First-principles data

1. rhombohedral CaSnS3 in R-3, no. 148: HSE06 high-frequency dielectric constant 5.77, real part of the refractive index 2.40, Δn 0.146, reflectivity below the band gap 0.170, electronic polarizability 17.6 Å³ per formula unit
2. tetragonal zinc difluoride: revPBE high-frequency dielectric constant 2.53
3. monoclinic Gd2CuTiO6 in P21/c, no. 14: HSE06, on the structure from r2SCAN+U high-frequency dielectric constant 4.92
4. rhombohedral MgTe6O13 in R-3, no. 148: HSE06 high-frequency dielectric constant 4.50, real part of the refractive index 2.12, Δn 0.127, reflectivity below the band gap 0.129, electronic polarizability 37.0 Å³ per formula unit